Formula; Space group; Case; Theory; Remark; Result; experimental value
scandium indium sulfide (Sc7InS5); Cmcm; -; DFT (r2SCAN); -; bulk modulus B 95 GPa; -
Cu2 F2 S1 Se1 Sr2; P4mm; -; DFT (r2SCAN); signs depend on the cell's orientation; "second-order nonlinear coefficient d33 0.71 pm/V; second-order nonlinear coefficient d31 0.01 pm/V"; -
CdHgSi2P4; I-4; on the lattice of MgHgSi2P4; DFT (LDA); -; electron effective mass 0.32 m₀; -
La2ScAlO6; P21/c; Sc on La's site, in the growth that favours it most; r2SCAN with HSE06 band edges; -; "energy of formation for net charge 0 with the electron chemical potential at the VBM 1.60 eV; energy of formation for net charge -1 with the electron chemical potential at the VBM 6.91 eV; energy of formation for net charge -2 with the electron chemical potential at the VBM 12.80 eV"; -
intermetallic PrZn5; P6/mmm; -; DFT (r2SCAN); -; electron-phonon resistivity at 300 K 30 μΩ-cm; -
double perovskite Cs2KInF6; -; -; DD-r2SCANH with spin-orbit coupling; -; difference between the lowest direct and fundamental band gaps (E_dir − Eg) in DD-r2SCANH 0.24 eV; -
intermetallic CaLaPd5Ga2; P4/mmm; -; DFT (r2SCAN); -; "reflectivity at 450 nm 52 %; reflectivity at 550 nm 56 %; reflectivity at 633 nm 50 %; reflectivity at 650 nm 49 %"; -
F5 K1 N2 O2 S1; P21/m; -; r2SCAN+rVV10; -; "conduction-band effective mass at 2° from the a axis 2.6 m₀; electron effective mass me* along the b direction 3.9 m₀; effective electron mass at 2° to the ab-plane normal 12 m₀"; -
cadmium manganite; I41/amd; -; r2SCAN+U; -; "electric field gradient Vzz at O -2.62 ×10²¹ V/m²; asymmetry parameter η of the O EFG tensor 0.04; magnitude of the O quadrupole coupling constant 1.62 MHz; highest pure quadrupole resonance frequency of oxygen 0.486 MHz"; -
gallium aluminum arsenide (GaAl3As4); P-43m; -; DD-r2SCANH with spin-orbit coupling; -; theoretical VBM–CBM gap 2.0 eV; Ga0.25Al0.75As (alloy, F-43m): band gap = 2.0 eV (300 K, indirect, Schottky barrier photoresponse)
Cs2 H12 N6 Sn1; P-3; -; r2SCAN+rVV10; -; "highest phonon frequency ω_max 3514 cm^-1; average phonon frequency ⟨ω⟩ 1073 cm^-1; Debye temperature from the first moment of the phonon density of states 2059 K; largest frequency gap in the phonon band structure 1835 cm^-1; zero-point energy 199.6 meV atom⁻¹; cv at 298 K 0.580 J g⁻¹ K⁻¹"; -
Zn2Si2AsP3; C2; Zn vacancy; DD-RSH-CAM; further charges may be stable; "charge-state transition level (-1/-2) referenced to the VBM 0.73 eV; charge-state transition level (-1/-2) under the CBM 1.21 eV"; -
hafnium zirconium oxide (Hf5ZrO6); P-6; +4.5% shear strain between [1-100] and [0001]; SevenNet-0 (machine-learned potential); -; frequency of the lowest Γ-point optical mode (negative values denote imaginary frequencies) 79.06 cm^-1; -
Se1 Te1 Zn2; R3m; hydrogen interstitial, in the growth that favours it most; r2SCAN+rVV10 with HSE06 band edges; -; "energy of formation for net charge +1 with the electron chemical potential at the VBM 1.43 eV; energy of formation for net charge 0 with the electron chemical potential at the VBM 2.73 eV; energy of formation for net charge -1 with the electron chemical potential at the VBM 3.08 eV"; -
AuInS; P21/c; -; DFT (r2SCAN); -; "vibrational Helmholtz energy A_vib at 50 K 28 meV atom⁻¹; vibrational Helmholtz energy A_vib at 100 K 22 meV atom⁻¹; vibrational Helmholtz energy A_vib at 200 K -2 meV atom⁻¹; vibrational Helmholtz energy A_vib at 298 K -37 meV atom⁻¹; vibrational Helmholtz energy A_vib at 600 K -186 meV atom⁻¹; vibrational Helmholtz energy A_vib at 1000 K -443 meV atom⁻¹"; -
Sr2InGaO5; Cmc21; -; DFT (r2SCAN); -; formation energy -2.5 eV atom⁻¹; -
intermetallic Mg8CuAu2; C2/m; -; DFT (r2SCAN); -; "copper 3d occupation number per atom 9.9; occupied Cu 3d band center relative to the Fermi level -3.22 eV; gold 5d occupation number per atom 9.8; occupied Au 5d band center relative to the Fermi level -5.28 eV"; -
strontium calcium aluminum silicide (SrCa3Al2Si6); P-3m1; -; r2SCAN with the coupling to phonons; -; γ (r2SCAN) 14.86 mJ/(mol K²); -
fcc Y; Fm-3m; -; DFT (r2SCAN); -; "yttrium 4d occupation number per atom 2.1; occupied Y 4d band center relative to the Fermi level -0.84 eV"; -
strontium rhodium germanide (SrRhGe3); I4mm; -; DFT (r2SCAN); -; "G 41.0 GPa; elastic modulus (E) 107 GPa; Poisson's ratio (μ) 0.30; density ρ 6.75 g/cc; hydrostatic bulk modulus 89.6 GPa; A^U 0.01"; -
Ca3ZnO; Pm-3m; -; hybrid DFT (HSE06); -; density of states N(E) averaged over approximately EF ± 0.2 eV 0.442 states/eV per atom; -
Ti5Si3(10-11) (P63/mcm)/Si3N4(10-10) (P31c); -; -; r2SCAN+rVV10; -; "shortest film–substrate distance 1.94 angstrom; interface dipole -0.61 eV"; -
C5H5ClIN; P21/m; -2.25% uniaxial strain along [001]; r2SCAN+D4; -; hole effective mass (harmonic mean over directions) 3.428 m₀; -
erbium ruthenium germanide (ErRuGe); Pnma; -; DFT (r2SCAN); -; "mean atoms-in-molecules (AIM) basin volume for Er 15.4 Å^3; mean atoms-in-molecules (AIM) basin volume for Ru 20.8 Å^3; mean atoms-in-molecules (AIM) basin volume for Ge 18.3 Å^3"; -